{"formula": "Be2C", "sg": "Fm-3m", "xc": "G0W0 with the Wannier-Mott model (from r²SCAN)", "remark": "estimated for the indirect exciton, with the direct one at 5.52 eV, and with the binding by the Wannier-Mott model", "computed G0W0+BSE optical gap [eV]": 2.17}